Calculated properties

At the PET-MAD level, the (001) face of TiV₅W₃Ag (P4/nmm) shows a ΔE_ads of undissociated H₂O (relaxed and computed with an ML potential) of -0.38 eV.
According to r2SCAN, Ca₂ScHfP₄ (P2/m) has a 3d-projected local density of states at the Fermi level per eV per calcium atom of 0.13, a 3d-projected local density of states at the Fermi level per eV per scandium atom of 0.14, a 5d-projected local density of states at the Fermi level per eV per hafnium atom of 0.13 and a 3p-projected local density of states at the Fermi level per eV per phosphorus atom of 0.43.